compound & space group & system & experimental value & functional & result \\
\hline
VO2 & P1 & - & VO2 (rutile, P42/mnm): Curie-Weiss temperature -720 K (magnetic susceptibility) & r²SCAN+U & Curie temperature (Tc) 167 K; T$_{MF}$ 268 K; Θ$_{CW}$ 240 K; bandwidth of the spin-wave dispersion 269 meV; quadratic spin-wave dispersion coefficient 189 meV Å²; exchange stiffness 2.5 pJ/m \\
InZn$_3$N$_3$ & P2, monoclinic & - & - & r2SCAN & mean atomic volume 12.9 A^3/atom \\
Mg2CdO3 & Cc & at 300 K & - & r2SCAN & third-order force as a percentage of the second-order force for classical thermal displacements 20; four-phonon percentage of the total scattering rate of heat-carrying phonons 7; percentage contribution of tunneling to thermal conductivity 1 \\
AlRu$_2$Sc$_2$ & Immm, orthorhombic & (001) plane strained biaxially by -0.8% & - & r2SCAN & unit cell dimension a 4.015 Å; unit cell dimension b 5.531 Å; cell parameter along the c axis 7.845 Å; theoretical density 6.083 g cm⁻³; average nearest-neighbor distance ⟨d$_{NN}$⟩ 2.598 Å; d$_{min}$(Al–first shell) 2.520 Å \\
CoMn$_3$P$_4$O$_{16}$ & Pm, monoclinic & - & - & r²SCAN+U & effective mass of holes in the b direction 0.69 m₀; hole eff. mass (9° from a) 5.5 m₀; m$_h$* (9° from c*) 8.8 m₀ \\
BiNpO4 & P4/mmm & - & - & r2SCAN & distance to the convex hull 78 meV/atom; E$_{coh}$ 5.44 eV atom⁻¹; theoretical density 10.6 g cm⁻³; energy of formation including the spin-orbit interaction -2.361 eV atom⁻¹ \\
BiBa$_4$AsO & I4mm, tetragonal & - & - & DD-r²SCANH with spin-orbit coupling & DD-r²SCANH direct–fundamental gap difference E$_g$,dir − E$_g$ 0.00 eV \\
KSb$_3$O$_5$ & P2$_1$/c, monoclinic & - & - & r2SCAN & ΔE$_f$ -1.54 eV atom⁻¹ \\